Formula & Space group & Functional & Remark & Result \\
\hline
Cr4ZrVC4 & C2/m & DFT (PBE) & another spin order may be lower & total magnetic moment 0.83 μB per formula unit \\
Lu₃Ta₂O₁₀H & Pc & r²SCANh & - & total spin moment per formula unit 0.00 μB \\
Cr-Co compound CrCo₃ & Pmmm & r2SCAN meta-GGA & another spin order may be lower & magnetic moment 5.35 μB per formula unit \\
bismuth ruthenium oxide BiRu₂O₅ & P2₁/m & r²SCAN+rVV10 & - & magnetic moment per formula unit 0.00 μB \\